Calculated properties

| Formula | Symmetry | Theory | Remark | Formation energy per atom [eV per atom] |
|---|---|---|---|---|
| PtMnBr6 | #148 | r2SCAN+U+rVV10 | - | -0.6 |
| Cr2ScF7 | #12 | r2SCAN+U | - | -3.3 |
| NiCoScSi2 | #119 | DFT (PBEsol) | - | -0.8 |
| ThPtSi | P-6m2 | DFT (r2SCAN) | - | -1.2 |
| Ni2KP2 | #123 | r2SCAN+rVV10 | - | -0.5 |
| Ti2YLaO6 | #164 | DFT (PBEsol) | doubtful: it includes the strain energy of another functional's geometry | -3.3 |
| MnCuCsTe2 | #119 | r2SCAN+rVV10 | - | -0.8 |
| TlCa4NaN2 | #187 | r2SCAN+rVV10 | - | -0.7 |